Calculated properties

1. melt-quenched amorphous Zr–Al–La–O (18.5 at.% Zr, 13.4 at.% Al, 4.4 at.% La and 63.7 at.% O): r²SCAN+rVV10 (remark: a learned potential made the glass) Cahill minimum lattice thermal conductivity at 300 K 1.1 W m⁻¹ K⁻¹, high-temperature limit of the Cahill-Pohl minimum thermal conductivity 1.3 W m⁻¹ K⁻¹, longitudinal sound velocity 6.08 km/s, transverse sound velocity 3.15 km/s
2. CuNiAuO4 (space group Imma): r²SCAN+U C44 61.8 GPa, C55 44.3 GPa, C66 33.8 GPa
3. kesterite-type Cu$_2$ZnGeSe$_4$: DFT-LDA formation energy per atom -0.3 eV/atom
4. W4Te3 (space group R-3m): r²SCAN+D3(BJ) computed E$_{gap}$ 0.0 eV